DFT results

crystal & space group & theory & result \\
\hline
Sr₄BiS₂ & Cmcm & r²SCAN+rVV10 & electron mass (along a) 0.23 m_e; electron mass (along b) 0.40 m_e; electron mass (along c) 0.85 m_e \\
C₁₀H₁₅Cl₂CrO & P-1 & r²SCAN+rVV10 & electron mass (at 2° from a) 23 m_e \\
Ca₂CeHfN₄ & P2/m & r²SCAN & electron mass (along b) 0.40 m_e; electron mass (at 2° from [101]) 0.42 m_e; electron mass (at 2° from [10−1]) 3.5 m_e \\
RbLiOs₂O₈ & C2/m & r²SCAN & electron mass (at 20° from a) 3.5 m_e; electron mass (at 20° from the normal to the ab plane) 6.7 m_e; electron mass (along b) 7.6 m_e \\
C₁₈H₁₇N₃ & P-1 & r²SCAN+rVV10 & electron mass (at 3° from [01−1]) 1.9 m_e; electron mass (at 11° from [011]) 36 m_e \\
C₁₆H₁₂Cl₂N₄Zn & P-1 & r²SCAN+rVV10 & electron mass (at 14° from b) 1.5 m_e; electron mass (at 14° from the normal to the bc plane) 3.8 m_e \\
Cs₂EuCl₄ & I4/mmm & r²SCAN+rVV10 & electron mass (in the ab plane) 0.42 m_e; electron mass (along c) 0.89 m_e \\
La₂O₃ & R-3c & r²SCAN & electron mass (in the ab plane) 0.88 m_e; electron mass (along c) 0.44 m_e \\